Simulation summary

We ran GGA-PBE on Nb₃Ni₅Sb₅ (No. 44) and found that its volume of the conventional unit cell (Z = 2) is 521.8 Å³ and its volume per atom is 20.07 Å³.
When Co8InGaAl6 (Fmmm) is calculated with PET-OMat-S (machine-learned potential), the volume of the conventional unit cell is 776.6 Å³, the number of formula units Z is 4 and the volume per atom is 12.13 Å³.
When CGePbSn (No. 160) is calculated with PET-OMAD-S (machine-learned potential), the volume of the conventional unit cell (hexagonal axes, Z = 3) is 280.0 Å³.
We ran GGA-PBEsol on NaCl-type tin arsenide and found that its volume of the conventional unit cell is 186.9 Å³ and its number of atoms in the cell is 8.
When H₆LaNaRu (No. 216) is calculated with PET-OMAD-S (machine-learned potential), the volume of the conventional unit cell is 381.4 Å³ and the number of formula units Z is 4.
When Li2ZrF6 (P-31m) is calculated with r²SCAN, the volume of the conventional unit cell is 98.55 Å³ and the number of atoms in the cell is 9.
We ran r2SCAN+rVV10 on Ta2ReP (I-42m) and found that its volume of the conventional unit cell is 484.5 Å³ and its number of atoms in the cell is 32.
We ran PBE+U on FeIn₂O₄ (No. 74) and found that its volume of the conventional unit cell (28 atoms) is 373.2 Å³.
We ran r2SCAN+rVV10 on C₆H₈Cl₈N₄Pt (No. 58) and found that its volume of the conventional unit cell (Z = 2) is 787.9 Å³.
When B2 AlDy is calculated with GGA-PBEsol, the volume of the conventional unit cell is 44.96 Å³, the number of formula units Z is 1 and the volume per atom is 22.48 Å³.
We ran GGA-PBEsol on SbTa₈ (No. 139) and found that its volume of the conventional unit cell is 324.7 Å³ and its number of formula units Z is 2.
When GeSi (No. 164) is calculated with PET-OMAD-S (machine-learned potential), the volume of the conventional unit cell is 85.01 Å³ and the number of formula units Z is 2.
We ran optB86b-vdW on Ti2CH2 (P3m1) and found that its volume of the conventional unit cell is 40.60 Å³, its number of formula units Z is 1 and its volume per atom is 8.120 Å³.
When KLiMgTe₂ (No. 119) is calculated with WC, the volume of the conventional unit cell (Z = 2) is 302.4 Å³.
We ran DFT-LDA on Cl₈Li₄MnNa₂ (No. 139) and found that its volume of the conventional unit cell (Z = 2) is 556.8 Å³.
When LaTe₂ (lanthanum ditelluride) (No. 139) is calculated with GGA-PBE, the volume of the conventional unit cell is 223.7 Å³ and the number of atoms in the cell is 6.
When Al₂GaMoSc₂ (No. 12) is calculated with PET-OMAD-S (machine-learned potential), the volume of the conventional unit cell is 209.4 Å³ and the number of atoms in the cell is 12.
When AsClSe (No. 156) is calculated with r2SCAN+rVV10, the volume of the conventional unit cell is 71.79 Å³ and the number of atoms in the cell is 3.
We ran HSE on GeSiTa (No. 151) and found that its volume of the conventional unit cell (9 atoms) is 136.4 Å³.
When double perovskite cesium sodium indium chloride is calculated with r2SCAN+rVV10, the volume of the conventional unit cell (Z = 4) is 1146 Å³ and the volume per atom is 28.64 Å³.
When CdMg₇S₆Se₂ (No. 156) is calculated with r²SCAN, the volume of the conventional unit cell is 380.9 Å³ and the number of formula units Z is 1.
We ran r²SCAN on CdO₅Zn₄ (No. 139) and found that its volume of the conventional unit cell is 247.4 Å³ and its number of formula units Z is 2.
We ran GGA-PBEsol on atokite (Pd₃Sn) and found that its volume of the conventional unit cell (Z = 1) is 62.75 Å³.
We ran MACE-MPA-0 (machine-learned potential) on CoNiGa2 (P4/mmm) and found that its volume of the conventional unit cell is 48.82 Å³ and its number of atoms in the cell is 4.